Calculated properties

compound & space group & functional & result \\
\hline
SrMn$_{2}$F$_{6}$ & P$\bar{3}$1m & r²SCAN+U & C$_{11}$ 104 GPa; C$_{12}$ 60.9 GPa; C$_{13}$ 55.0 GPa; C$_{33}$ 68.3 GPa; C$_{44}$ 35.5 GPa; C$_{15}$ 8.9 GPa \\
ScRh$_{4}$Zn$_{3}$ & R$\bar{3}$m & r2SCAN meta-GGA & C$_{11}$ 290 GPa; C$_{12}$ 135 GPa; C$_{13}$ 117 GPa; C$_{33}$ 314 GPa; C$_{44}$ 64.9 GPa; C$_{14}$ -17.8 GPa \\
Ba3LaS4 & P2/c & r²SCAN+rVV10 & C$_{44}$ 43.4 GPa; C$_{55}$ 43.5 GPa; C$_{66}$ 31.1 GPa; C$_{15}$ -15.9 GPa; C$_{25}$ 16.2 GPa; C$_{35}$ 0.2 GPa \\
La$_{2}$TiRh$_{4}$Ge$_{3}$ & P$\bar{4}$m2 & r2SCAN meta-GGA & C$_{11}$ 196 GPa; C$_{12}$ 110 GPa; C$_{13}$ 112 GPa; C$_{33}$ 186 GPa; C$_{44}$ 40.9 GPa; C$_{66}$ 58.3 GPa \\
BaSb & P-6m2 & r²SCAN+rVV10 & C$_{11}$ 55.5 GPa; C$_{12}$ 31.4 GPa; C$_{13}$ 13.2 GPa; C$_{33}$ 48.1 GPa; C$_{44}$ 18.8 GPa \\
rubidium tetrachloroaurate (RbAuCl$_{4}$) & C2/c & r²SCAN+rVV10 & C$_{46}$ -2.7 GPa \\
BaPd$_{2}$Al$_{5}$ & Immm & r2SCAN meta-GGA & C$_{44}$ 42.0 GPa; C$_{55}$ 45.2 GPa; C$_{66}$ 64.4 GPa \\
La2Zn2Al & C2/m & r2SCAN meta-GGA & C$_{46}$ 3.2 GPa \\
La$_{2}$PdPtSb$_{2}$ & P3m1 & r²SCAN+rVV10 & C$_{11}$ 169 GPa; C$_{12}$ 106 GPa; C$_{13}$ 57.0 GPa; C$_{33}$ 101 GPa; C$_{44}$ 41.2 GPa; C$_{14}$ 0.6 GPa \\
SrAu$_{6}$In$_{4}$ & P$\bar{6}$ & r2SCAN meta-GGA & C$_{11}$ 85.0 GPa; C$_{12}$ 57.3 GPa; C$_{13}$ 74.3 GPa; C$_{33}$ 118 GPa; C$_{44}$ 23.9 GPa \\
Ba$_{2}$Pd$_{2}$Ge & Fdd2 & r2SCAN meta-GGA & C$_{44}$ 17.2 GPa; C$_{55}$ 17.4 GPa; C$_{66}$ 26.0 GPa \\
C$_{10}$H$_{12}$Cl$_{2}$CuO$_{6}$ & C2/c & r²SCAN+rVV10 & C$_{11}$ 24.0 GPa; C$_{12}$ 10.1 GPa; C$_{13}$ 10.5 GPa; C$_{22}$ 171 GPa; C$_{23}$ 13.7 GPa; C$_{33}$ 25.9 GPa \\